DFT results

Task: estimate the r2SCAN-L result for Ti$_2$Sn [P6$_3$/mmc, hexagonal] (ε$_{biax}$ = +3% in the (0001) plane).
Answer: N(E) within ~0.2 eV of E$_F$ 0.652 states/eV per atom, E$_{strained}$ − E$_{unstrained}$ 27.82 meV atom⁻¹ and avg. in-plane stress (+ = tension) 7.732 GPa